We ran r²SCAN on the 193Ir Mössbauer parameters of Y2Ir4ZnSi3 (P-4m2) and found that its mean isomer shift δ with respect to metallic iridium is 0.71 mm/s.